DFT results

ordered Cd0.6Hg0.4S in I-4m2 by GGA-PBEsol => conventional cell volume (20 atoms) 499.1 Å³